We ran r2SCAN+rVV10 on ordered WP₂Te₀.₅Se₁.₅ (Pm, monoclinic) and found that its volume is 21.9 Å³/atom. When Ir₂PuSi₂ (P4/nmm, tetragonal) (under uniaxial strain of +2.25% in the [110] direction) is calculated with r2SCAN meta-GGA (remark: not the ground state), the volume is 17.0 Å³/atom. When ScSbSe3 (P21/m) (-0.8% biaxial strain in the (001) plane) is calculated with rVV10, the volume is 26.9 Å³/atom. When a random alloy of MgSe₀.₂₄₄S₀.₇₅₆ (F4̄3m, cubic) is calculated with r2SCAN+rVV10, the volume is 23.3 Å³/atom. When BaSbO₃ (R3̄, rhombohedral) is calculated with r2SCAN meta-GGA, the volume is 15.3 Å³/atom. When In3GaN4 (I-42m) is calculated with PET-MAD-S 1.6 (machine-learned potential), the volume is 14.4 Å³/atom. When C₃₂H₂₆O₂ (P1̄, triclinic) is calculated with r2SCAN+rVV10, the volume is 9.2 Å³/atom. When PdBaAs₂ (Cmcm, orthorhombic) is calculated with r2SCAN meta-GGA, the volume is 23.6 Å³/atom. When Lu₄S₃O₄ (Amm2, orthorhombic) is calculated with DFT (PBEsol), the volume is 15.5 Å³/atom. We ran optB86b-vdW on Bi₂Cu (P3̄m1, trigonal) (NM calculation) and found that its volume is 26.8 Å³/atom. When Bi(SeO3)Br (P212121) is calculated with r2SCAN meta-GGA, the volume is 19.5 Å³/atom. When CsBaBr3 (R3c) is calculated with r2SCAN+rVV10, the volume is 45.4 Å³/atom.